DFT results

compound  symmetry  functional  result
C$_{15}$H$_{18}$O$_2$S  P2$_1$  r²SCAN+rVV10  electron DOS mass m$_{de}$ 2.8 m_e; conduction band effective density of states N$_c$ at room temperature 1.2e+20 cm^-3; energy offset of the second conduction band from the first 0.00 eV; hole effective mass m$_h$* 6.0 m_e; hole DOS effective mass 4.4 m_e; effective DOS N$_v$ (T = 300 K) 2.3e+20 cm^-3
Ba$_2$O$_{12}$Ta$_3$W  R-3m  r²SCAN+U  electron DOS mass m$_{de}$ 3.0 m_e; conduction band effective density of states N$_c$ at room temperature 1.3e+20 cm^-3; spacing of the two lowest conduction bands in the spin channel of the CBM 0.00 eV; hole effective mass m$_h$* 19 m_e; hole DOS effective mass 18 m_e; effective DOS N$_v$ (T = 300 K) 1.8e+21 cm^-3
PbRbS$_4$Ta  P2$_1$/m  r²SCAN+rVV10  electron DOS mass m$_{de}$ 3.8 m_e; conduction band effective density of states N$_c$ at room temperature 1.8e+20 cm^-3; energy offset of the second conduction band from the first 0.00 eV; hole effective mass m$_h$* 1.3 m_e; hole DOS effective mass 2.1 m_e; effective DOS N$_v$ (T = 300 K) 7.5e+19 cm^-3
C$_{11}$H$_9$Cl$_2$N$_3$O$_4$  P-1  r²SCAN+rVV10  electron DOS mass m$_{de}$ 6.9 m_e; conduction band effective density of states N$_c$ at room temperature 4.6e+20 cm^-3; energy offset of the second conduction band from the first 0.52 eV; hole effective mass m$_h$* 7.6 m_e; hole DOS effective mass 7.1 m_e; effective DOS N$_v$ (T = 300 K) 4.8e+20 cm^-3
C$_{14}$H$_{14}$N$_2$O$_5$  P-1  r²SCAN+rVV10  electron DOS mass m$_{de}$ 5.4 m_e; conduction band effective density of states N$_c$ at room temperature 3.1e+20 cm^-3; energy offset of the second conduction band from the first 0.20 eV; hole effective mass m$_h$* 5.7 m_e; hole DOS effective mass 5.1 m_e; effective DOS N$_v$ (T = 300 K) 2.9e+20 cm^-3
CKLiMnO$_7$P  P2$_1$  r²SCAN+U  electron DOS mass m$_{de}$ 6.9 m_e; conduction band effective density of states N$_c$ at room temperature 4.5e+20 cm^-3; spacing of the two lowest conduction bands in the spin channel of the CBM 0.00 eV; hole effective mass m$_h$* 12 m_e; hole DOS effective mass 13 m_e; effective DOS N$_v$ (T = 300 K) 1.2e+21 cm^-3
Ca$_4$N$_2$S  Cmcm  r²SCAN  electron DOS mass m$_{de}$ 0.49 m_e; conduction band effective density of states N$_c$ at room temperature 8.7e+18 cm^-3; energy offset of the second conduction band from the first 0.28 eV; hole effective mass m$_h$* 1.4 m_e; hole DOS effective mass 2.2 m_e; effective DOS N$_v$ (T = 300 K) 8.1e+19 cm^-3
F$_4$Ti  I4/mmm  r²SCAN+rVV10  electron DOS mass m$_{de}$ 3.8 m_e; conduction band effective density of states N$_c$ at room temperature 1.9e+20 cm^-3; energy offset of the second conduction band from the first 1.23 eV; hole effective mass m$_h$* 3.4 m_e; hole DOS effective mass 9.2 m_e; effective DOS N$_v$ (T = 300 K) 7e+20 cm^-3